{"formula": "orthorhombic Mn4Fe2GaGe", "sg": "Pmmm, no. 47", "xc": "PET-OMat-S (machine-learned potential)", "remark": "doubtful: it relaxed to a cell whose proportions differ from the given one's by over 8%", "formation energy from the elements [eV per atom]": -0.10}
{"formula": "monoclinic Hf2SnO5", "sg": "P2_1/c, no. 14", "xc": "r²SCAN+rVV10", "formation energy from the elements [eV per atom]": -3.24}
{"formula": "orthorhombic Ba3AgAl4", "sg": "Pmmn, no. 59", "xc": "r²SCAN", "formation energy from the elements [eV per atom]": -0.25}
{"formula": "triclinic CuC4NH3I", "sg": "P-1, no. 2", "case": "nanosheet, 1 ML", "xc": "LDA", "remark": "doubtful: it includes the strain energy of another functional's geometry", "formation energy from the elements [eV per atom]": -0.09}
{"formula": "tetragonal Tm2GeTe4", "sg": "P4_122, no. 91", "xc": "r²SCAN+rVV10", "formation energy from the elements [eV per atom]": -1.13}
{"formula": "In4NAs3", "sg": "Cm", "xc": "HSE06", "formation energy from the elements [eV per atom]": -0.12}
{"formula": "rhombohedral NpNi2", "sg": "R-3m, no. 166", "xc": "PET-OMat-S (machine-learned potential)", "remark": "doubtful: it relaxed to a cell whose proportions differ from the given one's by over 8%", "formation energy from the elements [eV per atom]": -0.15}
{"formula": "orthorhombic CuZn2Al", "sg": "Pmm2, no. 25", "xc": "r²SCAN", "formation energy from the elements [eV per atom]": -0.06}